Computed values

formula & space group & case & theory & remark & magnetic moment per atom [μB per atom] \\
\hline
Ba$_{3}$SeO$_{6}$ & C2/m & - & HSEsol & - & 0.00 \\
FeLiCs$_{2}$Cl$_{6}$ & - & film with its surfaces parallel to the (110) planes, with a thickness of about 14 Å & PBEsol & not the ground state & 0.50 \\
Ti2CrFeIr2Al2 & P-4m2 & - & r2SCAN & - & 0.00 \\
USF & P4/nmm & - & r2SCAN & - & 0.99 \\